Computed values

When yttrium scandate (space group P3m1, no. 156) is calculated with SevenNet-l3i5 (machine-learned potential), the unit cell volume is 63.39 Å³, the number of atoms in the cell is 5 and the volume per atom is 12.68 Å³.
We ran PET-OMat-S (machine-learned potential) on Li2IrReO6 (space group R-3) and found that its volume of the conventional unit cell (hexagonal axes, Z = 3) is 305.4 Å³.
When YAgTe2 (space group P-421m) is calculated with r2SCAN+rVV10, the unit-cell volume (8 atoms) is 235.0 Å³.
When Cu3Ir4Ga2 (space group P-3m1, no. 164) is calculated with HSE, the unit-cell volume (Z = 1) is 119.2 Å³.